Calculated properties

BaVMnP2 (I-4m2) / DFT (r2SCAN) (remark: doubtful: the cells may be in different spin or electronic states, so their differences needn't come from the stated change) / volume 21 Å³/atom
Mg7Cu8CdP8 (Pm) / hybrid DFT (HSE06) / computed band gap with spin-orbit coupling 0.33 eV
Sr2BiI (R-3m) / DFT (PBEsol) / bulk modulus 23 GPa
K2NaPuO5 (Immm) / r2SCAN+U / net magnetic moment 0.0 μB/atom
CuAl2AsSe2 (I-4m2), holes / r2SCAN + SOC (remark: The undoped crystal's own electrons and holes change the coefficient by 10 μV/K or more up to 10¹⁸ per cm³ at 900 K, and the second set's often at heavier doping and lower temperature too. Those values hang on the gap, and on giving electrons and holes the same relaxation time. r2SCAN usually makes a gap too narrow. HSE06 gives these bands a gap of 1.77 eV) / highest power factor over relaxation time (with a coefficient of at least 100 microvolt per K, 300 K) 13 ×10¹⁰ W/(m K² s)
ordered CdS0.25Se0.75 (R3m), biaxially strained by +2% in the (0001) plane / DFT (PBEsol) / lowest optical phonon at the zone centre (negative if imaginary) 28.54 cm⁻¹
cubic BaO(100) with a monoclinic HgCdO2(11-1) overlayer / r2SCAN+rVV10 with HSE06 band edges / valence offset (film less substrate) -0.964 eV / conduction offset (film less substrate) -2.34 eV
InSbSe (Pm) / r2SCAN and r2SCAN+rVV10 / refractive indices for light polarised (at θ = 82° from z and φ = 0° from x) 2.598 / refractive indices for light polarised (at θ = 8° from z and φ = 180° from x) 2.762 / refractive indices for light polarised (along b) 3.002